Q: What does PET-MAD-S 1.6 (machine-learned potential) give for MoN (P63/mmc, no. 194)?
A: The unit-cell volume (8 atoms) is 80.06 Å³ and the volume per atom is 10.01 Å³.

Q: What does r²SCAN+rVV10 give for chalcopyrite CdGeP2 (I-42d, no. 122)?
A: The unit-cell volume (Z = 4) is 355.5 Å³.